## silver chromite (P2/c)
r2SCAN+U results
energy of formation: -1.7 eV per atom

## Sn2GeF6 (P-1), electrons
HSE06 with spin–orbit coupling results
highest power factor over relaxation time (with a coefficient of at least 100 microvolt per K, 300 K): 6.7 ×10¹⁰ W/(m K² s)

## Y$_{12}$Ru$_6$Bi (Im-3)
DFT (r2SCAN) results
site moments (Ru): 0.04 μB

## K2SiO2(NH2)2 (P21/c)
DFT (r2SCAN) results
volume: 11 Å³ per atom

## TlScSiS$_4$ (P2$_1$/m)
DFT (r2SCAN) results
energy above hull: 34 meV/atom
cohesive energy: 4.46 eV/atom
density: 4.08 g/cm³
formation energy with spin-orbit coupling: -1.204 eV/atom

## NiAlCrO$_4$ (P4$_1$)
r2SCAN+U results
electron density of states mass: 7.8 m_e
effective density of conduction states at 300 K: 5.5e+20 per cm³
distance to the next conduction band of its spin: 0.00 eV
distance to the conduction bottom of the other spin: 1.27 eV
hole mass: 11 m_e
hole density of states mass: 13 m_e

## MgZnPtO4 (Imma)
r2SCAN with spin–orbit coupling results
undoped carriers of each sign (900 K): 2.1e+16 per cm³

## Hg3(AsO4)Cl (P213)
DFT (r2SCAN) results
quadrupole coupling size (Cl): 4.38 MHz
highest NQR line (Cl): 2.19 MHz